Computed values

compound, space group, theory, result
Pt3Al, I4/mcm, PBEsol, atomic volume 14.5 Å³ per atom
Ba2PtGa, Amm2, linear response in PBEsol, electron-phonon coupling constant λ 0.85
TiCrSi4, F222, r2SCAN, magnetization M 0.00 Bohr magnetons per atom
Sr(ClO3)2, Fdd2, DD-r²SCANH with spin-orbit coupling, excess of the smallest direct bandgap over the fundamental bandgap at the DD-r2SCANH level 0.14 eV